First-principles data

r2SCAN gives LaIr2Si2 (#129) a Si 3p orbital occupancy per atom of 2.7 and an EF-referenced center of mass of the occupied Si 3p partial DOS of -4.05 eV.